DFT results

Ca4MgSi2N6 [Fddd], nitrogen-site vacancy (VN), site 16f at 0.12 0.49 0.12 by DD-RSH-CAM -> trap level E_t − E_v (-/0) 3.85 eV, trap depth E_c − E_t (-/0) 0.39 eV